Crystal & Space group & Functional & Result \\
\hline
NbV2In3 & C2/m & HISS & unit cell volume 215.3 Å³; number of atoms in the cell 12 \\
CeCs3La2S6 & C2/m, no. 12 & r2SCAN+rVV10 & conventional cell volume (Z = 2) 768.7 Å³ \\
ZnSiAsP & Pmm2 & r2SCAN & volume of the conventional unit cell (4 atoms) 80.36 Å³ \\
Ti3SiC & Cmcm & SevenNet-l3i5 (machine-learned potential) & cell volume 272.2 Å³; number of formula units Z 4 \\
Ag3BiSe4 & P-43m, no. 215 & N12 & cell volume V 223.2 Å³; number of atoms in the cell 8 \\
Ca8Ge11O32Os & C2/m, no. 12 & r2SCAN & volume of the unit cell (Z = 2) 1225 Å³; volume per atom 11.78 Å³ \\
GeSi11 & Cm, no. 8 & PBEsol & volume of the conventional unit cell (24 atoms) 487.6 Å³ \\
Cl3HO2 & P21, no. 4 & r2SCAN+D4 & volume of the conventional unit cell 260.9 Å³; number of atoms in the cell 12 \\
In3AlAs3P & R3m & GFN1-xTB (tight binding) & volume of the unit cell (hexagonal axes) 610.3 Å³; number of formula units Z 3 \\
Pt6AlGa & I-42m & PBEsol & cell volume V 234.3 Å³; number of formula units Z 2; volume per atom 14.65 Å³ \\
AuV5 & P2/m, no. 10 & HISS+SOC & unit-cell volume 81.04 Å³; number of formula units Z 1; volume per atom 13.51 Å³ \\
B2 IrAl & Pm-3m & r2SCAN-L & unit-cell volume (2 atoms) 27.12 Å³ \\
B2Nb3 & P4/mbm, no. 127 & OFR2 & cell volume (Z = 2) 125.4 Å³ \\
Co3MoRh3W & P-4m2, no. 115 & PBE & conventional cell volume (8 atoms) 104.6 Å³ \\
matlockite (lead chlorofluoride) & P4/nmm, no. 129 & r2SCAN & unit cell volume 122.5 Å³; number of formula units Z 2 \\
AuMoTi2 & Fm-3m, no. 225 & r2SCAN & unit cell volume 255.8 Å³; number of atoms in the cell 16 \\
MoP & Cmcm & r2SCAN & unit-cell volume (8 atoms) 111.9 Å³ \\
GeHfO4 & Amm2, no. 38 & MACE-MPA-0 (machine-learned potential) & unit cell volume 560.5 Å³; number of atoms in the cell 24; volume per atom 23.35 Å³ \\
GeS2SiY4 & I-4m2, no. 119 & r2SCAN & cell volume V (16 atoms) 374.1 Å³; volume per atom 23.38 Å³ \\
SSeW & P3m1, no. 156 & PET-OMAD-S+D3(BJ) (machine-learned potential) & cell volume 211.8 Å³; number of atoms in the cell 12 \\
GaI2Na & Cmcm, no. 63 & r2SCAN+rVV10 & volume of the conventional unit cell 520.0 Å³; number of formula units Z 4 \\
BaHfP2 & R-3m & PET-OMat-S (machine-learned potential) & unit cell volume (hexagonal axes, Z = 3) 296.7 Å³ \\
delafossite AgLuO2 & - & HSE06 & unit-cell volume (hexagonal axes) 189.8 Å³; number of formula units Z 3 \\
InO19Ta7 & P-6c2, no. 188 & r2SCAN & unit cell volume (Z = 2) 664.2 Å³ \\
HgO2Pb & R-3m, no. 166 & r2SCAN & unit cell volume (hexagonal axes, 12 atoms) 249.3 Å³ \\
ZrSnSe2Te2 & Pm & BEEF-vdW & unit cell volume 195.3 Å³; number of formula units Z 1 \\
BBaO4Sm & P-6m2, no. 187 & r2SCAN & conventional cell volume 104.2 Å³; number of formula units Z 1 \\
C2MgN3Ti4 & R-3m, no. 166 & r2SCAN & cell volume V (hexagonal axes) 297.3 Å³; number of atoms in the cell 30 \\
CuCo2Ni & R-3m & PET-OMat-S (machine-learned potential) & volume of the conventional unit cell (hexagonal axes) 132.7 Å³; number of formula units Z 3 \\
MnFeSi5 & Amm2 & r2SCAN & unit cell volume 1467 Å³; number of formula units Z 16 \\
Pb4S3Se2Sn4Te3 & Pm, no. 6 & PBEsol & cell volume 463.7 Å³; number of formula units Z 1; volume per atom 28.98 Å³ \\
V8W & I4/mmm, no. 139 & r2SCAN & unit-cell volume (Z = 2) 243.9 Å³; volume per atom 13.55 Å³ \\